DFT results

Formula & Space group & Case & Functional & Result \\
\hline
Pd5Ni & C2/m & double counting: fixed, bands: pbesol, kelvin: 600 & PBEsol+DMFT at 600 K with a fixed double counting, paramagnetic & E_g (DMFT, paramagnetic) 0.0 eV; DMFT mass renormalization 1.49; γ per formula unit (DMFT) 45.3 mJ/(mol K²); largest persistent on-site moment along one axis in the paramagnetic DMFT solution 0.72 Bohr magnetons; largest single-axis instantaneous local moment from dynamical mean-field theory 1.07 Bohr magnetons \\
Be14Mn3Zr2 & R-3m & double counting: fixed, kelvin: 600 & PBEsol+DMFT at 600 K with a fixed double counting, paramagnetic & E_g (DMFT, paramagnetic) 0.0 eV; DMFT mass renormalization 1.70; γ per formula unit (DMFT) 40.6 mJ/(mol K²); largest persistent on-site moment along one axis in the paramagnetic DMFT solution 0.90 Bohr magnetons; largest single-axis instantaneous local moment from dynamical mean-field theory 2.10 Bohr magnetons \\
Rh2CoMg & Fm-3m & double counting: fixed, bands: r2scan, kelvin: 600 & r2SCAN+DMFT at 600 K with a fixed double counting, paramagnetic & E_g (DMFT, paramagnetic) 0.0 eV; largest persistent on-site moment along one axis in the paramagnetic DMFT solution 1.47 Bohr magnetons; largest single-axis instantaneous local moment from dynamical mean-field theory 1.88 Bohr magnetons \\
Co4Fe3Si & I4/mmm & - & r2SCAN+DMFT at 600 K with a fixed double counting, paramagnetic & E_g (DMFT, paramagnetic) 0.0 eV; equal-time local moment from DMFT 2.7 Bohr magnetons; long-time μ_loc (DMFT) 2.45 Bohr magnetons \\
perovskite AlTi3N & - & - & PBEsol+DMFT at 600 K with a fixed double counting, paramagnetic & E_g (DMFT, paramagnetic) 0.0 eV; DMFT mass renormalization 1.23; γ per formula unit (DMFT) 11.9 mJ/(mol K²); largest single-axis instantaneous local moment from dynamical mean-field theory 1.61 Bohr magnetons; largest persistent on-site moment along one axis in the paramagnetic DMFT solution 0.18 Bohr magnetons \\
Zr2Ta8Mn9 & I4/mmm & double counting: fixed, bands: r2scan, kelvin: 600 & r2SCAN+DMFT at 600 K with a fixed double counting, paramagnetic & E_g (DMFT, paramagnetic) 0.0 eV; DMFT mass renormalization 1.41; γ per formula unit (DMFT) 43.8 mJ/(mol K²); largest persistent on-site moment along one axis in the paramagnetic DMFT solution 0.81 Bohr magnetons; largest single-axis instantaneous local moment from dynamical mean-field theory 2.05 Bohr magnetons \\
GaBe4Co & F-43m & double counting: fixed, bands: r2scan, kelvin: 600 & r2SCAN+DMFT at 600 K with a fixed double counting, paramagnetic & E_g (DMFT, paramagnetic) 0.0 eV; DMFT mass renormalization 1.25; γ per formula unit (DMFT) 3.4 mJ/(mol K²); largest persistent on-site moment along one axis in the paramagnetic DMFT solution 0.08 Bohr magnetons; largest single-axis instantaneous local moment from dynamical mean-field theory 1.29 Bohr magnetons \\
Mn2LaSiC & Cmcm & double counting: fixed, bands: r2scan, kelvin: 600 & r2SCAN+DMFT at 600 K with a fixed double counting, paramagnetic & E_g (DMFT, paramagnetic) 0.0 eV; long-time μ_loc (DMFT) 1.42 Bohr magnetons \\
Sn3CoFe2 & Cmmm & double counting: fixed, kelvin: 600 & r2SCAN+DMFT at 600 K with a fixed double counting, paramagnetic & E_g (DMFT, paramagnetic) 0.0 eV; largest persistent on-site moment along one axis in the paramagnetic DMFT solution 1.50 Bohr magnetons \\
MoNiN2 & P63/mmc & - & r2SCAN+DMFT at 600 K with a fixed double counting, paramagnetic & E_g (DMFT, paramagnetic) 0.0 eV; DMFT mass renormalization 1.26; γ per formula unit (DMFT) 4.5 mJ/(mol K²); largest single-axis instantaneous local moment from dynamical mean-field theory 1.68 Bohr magnetons; largest persistent on-site moment along one axis in the paramagnetic DMFT solution 0.15 Bohr magnetons \\
AlFeMn2 & Imm2 & - & PBEsol+DMFT at 600 K with a fixed double counting, paramagnetic & E_g (DMFT, paramagnetic) 0.0 eV; largest single-axis instantaneous local moment from dynamical mean-field theory 3.09 Bohr magnetons; long-time μ_loc (DMFT) 2.68 Bohr magnetons \\
MnMoC & P2/m & - & r2SCAN+DMFT at 600 K with a fixed double counting, paramagnetic & E_g (DMFT, paramagnetic) 0.0 eV; equal-time local moment from DMFT 2.56 Bohr magnetons; long-time μ_loc (DMFT) 1.69 Bohr magnetons \\
Ga2Fe3Hf3Ge & P-62m & double counting: fixed, bands: pbesol, kelvin: 600 & PBEsol+DMFT at 600 K with a fixed double counting, paramagnetic & E_g (DMFT, paramagnetic) 0.0 eV; DMFT mass renormalization 2.30; γ per formula unit (DMFT) 39.9 mJ/(mol K²); largest persistent on-site moment along one axis in the paramagnetic DMFT solution 0.93 Bohr magnetons; largest single-axis instantaneous local moment from dynamical mean-field theory 1.98 Bohr magnetons \\
L10 PtCr & - & u: 2.3, j: 0.7, double counting: fixed, bands: pbesol, kelvin: 600 & PBEsol+DMFT at 600 K with U = 2.3 eV, J = 0.7 eV and a fixed double counting, paramagnetic & E_g (DMFT, paramagnetic) 0.0 eV; largest persistent on-site moment along one axis in the paramagnetic DMFT solution 2.03 Bohr magnetons; largest single-axis instantaneous local moment from dynamical mean-field theory 2.794 Bohr magnetons \\
Re2RuO6 & Pbcn & double counting: following, bands: r2scan, kelvin: 600 & r2SCAN+DMFT at 600 K, paramagnetic & E_g (DMFT, paramagnetic) 0.0 eV; DMFT mass renormalization 1.20 \\
FeMg3O4 & C2/m & double counting: following, bands: pbesol, kelvin: 600 & PBEsol+DMFT at 600 K with no U on the anions, paramagnetic & E_g (DMFT, paramagnetic) 1.9 eV; largest persistent on-site moment along one axis in the paramagnetic DMFT solution 3.81 Bohr magnetons; largest single-axis instantaneous local moment from dynamical mean-field theory 3.83 Bohr magnetons \\
Al3FeSc2Ca2 & P4/mmm & double counting: fixed, bands: r2scan, kelvin: 600 & r2SCAN+DMFT at 600 K with a fixed double counting, paramagnetic & E_g (DMFT, paramagnetic) 0.0 eV; largest persistent on-site moment along one axis in the paramagnetic DMFT solution 2.26 Bohr magnetons; largest single-axis instantaneous local moment from dynamical mean-field theory 2.45 Bohr magnetons \\
MnMgGe & P-62m & double counting: fixed, bands: r2scan, kelvin: 600 & r2SCAN+DMFT at 600 K with a fixed double counting, paramagnetic & E_g (DMFT, paramagnetic) 0.0 eV; largest persistent on-site moment along one axis in the paramagnetic DMFT solution 3.15 Bohr magnetons; largest single-axis instantaneous local moment from dynamical mean-field theory 3.38 Bohr magnetons \\
GaMnCrNbC2 & P-6m2 & double counting: fixed, bands: r2scan, kelvin: 600 & r2SCAN+DMFT at 600 K with a fixed double counting, paramagnetic & E_g (DMFT, paramagnetic) 0.0 eV; largest persistent on-site moment along one axis in the paramagnetic DMFT solution 0.80 Bohr magnetons; largest single-axis instantaneous local moment from dynamical mean-field theory 2.08 Bohr magnetons \\
GaFe3Si2 & P6/mmm & - & PBEsol+DMFT at 600 K with a fixed double counting, paramagnetic & E_g (DMFT, paramagnetic) 0.0 eV; DMFT mass renormalization 2.78; γ per formula unit (DMFT) 100.5 mJ/(mol K²); largest single-axis instantaneous local moment from dynamical mean-field theory 1.93 Bohr magnetons; largest persistent on-site moment along one axis in the paramagnetic DMFT solution 1.07 Bohr magnetons \\
MnFeGa2 & Pmmm & double counting: fixed, bands: pbesol, kelvin: 600 & PBEsol+DMFT at 600 K with a fixed double counting, paramagnetic & E_g (DMFT, paramagnetic) 0.0 eV; largest persistent on-site moment along one axis in the paramagnetic DMFT solution 2.97 Bohr magnetons; largest single-axis instantaneous local moment from dynamical mean-field theory 3.25 Bohr magnetons \\
Sn2RhCo3Ti2 & Pn-3m & double counting: fixed, bands: pbesol, kelvin: 600 & PBEsol+DMFT at 600 K with a fixed double counting, paramagnetic & E_g (DMFT, paramagnetic) 0.0 eV; DMFT mass renormalization 2.17; γ per formula unit (DMFT) 54.9 mJ/(mol K²); largest persistent on-site moment along one axis in the paramagnetic DMFT solution 0.67 Bohr magnetons; largest single-axis instantaneous local moment from dynamical mean-field theory 1.58 Bohr magnetons \\
V3Ti4LiN8 & R-3m & double counting: fixed, bands: r2scan, kelvin: 600 & r2SCAN+DMFT at 600 K with a fixed double counting, paramagnetic & E_g (DMFT, paramagnetic) 0.0 eV; largest persistent on-site moment along one axis in the paramagnetic DMFT solution 0.68 Bohr magnetons; largest single-axis instantaneous local moment from dynamical mean-field theory 1.84 Bohr magnetons \\
Ga3Mn2 & P4/m & - & PBEsol+DMFT at 600 K with a fixed double counting, paramagnetic & E_g (DMFT, paramagnetic) 0.0 eV; largest single-axis instantaneous local moment from dynamical mean-field theory 3.16 Bohr magnetons; largest persistent on-site moment along one axis in the paramagnetic DMFT solution 2.83 Bohr magnetons \\
MnN & F-43m & double counting: fixed, bands: pbesol, kelvin: 600 & PBEsol+DMFT at 600 K with a fixed double counting, paramagnetic & E_g (DMFT, paramagnetic) 0.0 eV; long-time μ_loc (DMFT) 2.56 Bohr magnetons; largest single-axis instantaneous local moment from dynamical mean-field theory 3.08 Bohr magnetons \\
LiV4TlC42S8 & P3 & double counting: fixed, bands: pbesol, kelvin: 600 & PBEsol+DMFT at 600 K with a fixed double counting, paramagnetic & E_g (DMFT, paramagnetic) 0.0 eV; DMFT mass renormalization 1.78; γ per formula unit (DMFT) 65.1 mJ/(mol K²); largest persistent on-site moment along one axis in the paramagnetic DMFT solution 0.73 Bohr magnetons; largest single-axis instantaneous local moment from dynamical mean-field theory 1.91 Bohr magnetons \\
La6FeRu & P21/m & double counting: fixed, bands: r2scan, kelvin: 600 & r2SCAN+DMFT at 600 K with a fixed double counting, paramagnetic & E_g (DMFT, paramagnetic) 0.0 eV; DMFT mass renormalization 1.11; γ per formula unit (DMFT) 19.7 mJ/(mol K²); largest persistent on-site moment along one axis in the paramagnetic DMFT solution 0.37 Bohr magnetons; largest single-axis instantaneous local moment from dynamical mean-field theory 1.83 Bohr magnetons \\
Fe5Ge2 & C2/m & - & r2SCAN+DMFT at 600 K with a fixed double counting, paramagnetic & E_g (DMFT, paramagnetic) 0.0 eV; largest single-axis instantaneous local moment from dynamical mean-field theory 2.26 Bohr magnetons; largest persistent on-site moment along one axis in the paramagnetic DMFT solution 1.66 Bohr magnetons \\
V3AsTe3 & P63/m & - & r2SCAN+DMFT at 600 K with a fixed double counting, paramagnetic & E_g (DMFT, paramagnetic) 0.0 eV; largest single-axis instantaneous local moment from dynamical mean-field theory 2.18 Bohr magnetons; largest persistent on-site moment along one axis in the paramagnetic DMFT solution 1.16 Bohr magnetons \\
Re2Sc2B2C & C2/m & - & PBEsol+DMFT at 600 K with a fixed double counting, paramagnetic & E_g (DMFT, paramagnetic) 0.0 eV; DMFT mass renormalization 1.03; γ per formula unit (DMFT) 4.1 mJ/(mol K²); largest single-axis instantaneous local moment from dynamical mean-field theory 1.67 Bohr magnetons; largest persistent on-site moment along one axis in the paramagnetic DMFT solution 0.04 Bohr magnetons \\
CoPdZn2 & P4/mmm & double counting: fixed, bands: r2scan, kelvin: 600 & r2SCAN+DMFT at 600 K with a fixed double counting, paramagnetic & E_g (DMFT, paramagnetic) 0.0 eV; largest persistent on-site moment along one axis in the paramagnetic DMFT solution 0.50 Bohr magnetons; largest single-axis instantaneous local moment from dynamical mean-field theory 1.35 Bohr magnetons \\
MoIr2CrO10 & P1 & double counting: following, bands: pbesol, kelvin: 600 & PBEsol+DMFT at 600 K, paramagnetic & E_g (DMFT, paramagnetic) 0.0 eV; long-time μ_loc (DMFT) 2.05 Bohr magnetons; equal-time local moment from DMFT 2.54 Bohr magnetons \\